First-principles data

At the r2SCAN with HSE06 band edges level, Na on Er's site in NaErO2 (C2/c) (site 4e at 0 0.31 0.25) (remark: further charges may be stable) shows an emission FWHM at 300 K for electron capture in charge state -1 of 0.65 eV.